First-principles data

formula; symmetry; method; phonon entropy Sph(50 K) [J/(mol K)]; phonon entropy Sph(100 K) [J/(mol K)]; phonon entropy Sph(200 K) [J/(mol K)]; phonon entropy Sph(298 K) [J/(mol K)]; phonon entropy Sph(600 K) [J/(mol K)]; phonon entropy Sph(1000 K) [J/(mol K)]
CeBr3; P63/m; r2SCAN+U; 28.4; 75.2; 137.2; 175.6; 244.4; 295.2
YIr2Si2; I4/mmm; r²SCAN; 11.0; 42.0; 98.0; 139.5; 221.0; 283.5
NaSi (sodium monosilicide); C2/c; r²SCAN; 8.4; 24.2; 49.4; 67.0; 100.2; 125.2
K2Ta4O11; R-3c; r²SCAN; 26; 90; 228; 345; 598; 804
In2SnO5; Cmcm; r²SCAN; 11.2; 43.2; 110.4; 166.4; 287.2; 384.8
CaAg6F12; P1; r²SCAN; 103; 249; 483; 646; 961; 1199
Li2EuGeS4; I-42m; r²SCAN; 22.4; 70.4; 158.4; 225.6; 356.0; 455.2
Dy2S3 (dysprosium sesquisulfide); Pnma; r²SCAN; 15.5; 50.5; 113.0; 157.0; 240.5; 303.5